| crystal | space group | functional | result |
|---|---|---|---|
| FeTaS2Te2 | P-6m2, #187 | DFT (LDA) | cell volume V 115.0 Å³; number of atoms in the cell 6 |
| BaIn3 | Pm-3m, #221 | DFT (r2SCAN) | unit cell volume (Z = 1) 124.6 Å³ |